DFT results

crystal, space group, system, theory, remark, result
monoclinic ScYLa₂Se₆, P2₁/c, at 300 K, r²SCAN+rVV10, -, lattice thermal conductivity κL 1.4 W/(m·K); κL (isotopically pure) 1.4 W/(m·K); lattice thermal conductivity including grain-boundary scattering (100 nm grains) 1.1 W/(m·K); lattice thermal diffusivity αL 0.94 mm²/s; CV 1.48 MJ/(m³ K); Cv-weighted anharmonic phonon linewidth as % of frequency 2.0
tetragonal CuAs₂O₆, P4₂/mnm, -, r²SCAN, -, Cu magnetic moment 0.73 Bohr magnetons
orthorhombic Sn₄Ca₅, Pnma, -, r²SCAN, -, net magnetization 0.010 T; spin polarization P at the Fermi energy -9 %
cubic SnCo₂Cr, Fm-3m, -, r²SCAN, -, c12 147.3 GPa; c44 128.1 GPa; highest spin moment of any atom 2.560 Bohr magnetons; Hill-averaged Poisson ratio 0.288; polycrystalline P-wave velocity 5.783 km s⁻¹; vt (polycrystal) 3.157 km s⁻¹
rhombohedral Ga₇Se₁₀, R32, conduction-band electrons, HSE06, -, Seebeck coefficient at 300 K and a carrier concentration of 1e+18 cm⁻³ -378 μV/K; Seebeck coefficient at 300 K and a carrier concentration of 1e+19 cm⁻³ -222 μV/K; Seebeck coefficient at 300 K and a carrier concentration of 1e+20 cm⁻³ -163 μV/K; Seebeck coefficient at 300 K and a carrier concentration of 1e+21 cm⁻³ -49 μV/K
monoclinic MgBi₂O₄, C2/m, "N-on-O substitution, site 4i at 0.17 0 0.81, in the growth that favours it most", r²SCAN with HSE06 band edges, -, defect formation energy at mid-gap 3.22 eV
monoclinic Ag₂B₂Se₃S, C2, -, r²SCAN, -, powder d_eff 21.4 pm/V; maximum second-order NLO coefficient d for co-polarized fundamental and SH waves 36.3 pm/V; Miller coefficient 0.065 pm/V
NiS(02-21)/CdTe(110), -, -, r²SCAN+rVV10, this method failed a lab check: work of separation, ideal work of separation 0.47 J m⁻²
rhombohedral ZrU₃Rb₃S₈, R-3m, -, r²SCAN+rVV10, -, convex hull distance ΔE_hull 18 meV per atom; atomisation energy per atom 5.19 eV/atom; mass density 5.09 g/cm^3; formation energy with SOC -1.771 eV/atom
monoclinic Ag₅TeS₆, C2/m, -, r²SCAN, -, EFG tensor eigenvalue Vzz for Te 2.11 ×10²¹ V/m²; electric field gradient asymmetry η at the tellurium nucleus 0.21
monoclinic Ba₆As₂PCl₃, C2/m, -, r²SCAN+rVV10, -, Ba–P nearest-neighbor distance 3.17 Å; Ba–As nearest-neighbor distance 3.22 Å; Ba–Cl nearest-neighbor distance 3.36 Å
monoclinic PrP₅, P2₁/m, -, r²SCAN, -, Pugh's ductility index (B/G) 1.75; longitudinal wave velocity 5.50 km s⁻¹; transverse speed of sound 3.13 km s⁻¹; vm 3.48 km s⁻¹; Debye temp. 370 K; minimum lattice thermal conductivity 0.84 W/(m·K)